| crystal | symmetry | functional | electrical resistivity at 300 K [μΩ-cm] |
|---|---|---|---|
| TiNbSi | I4mm | r2SCAN | 45.0 |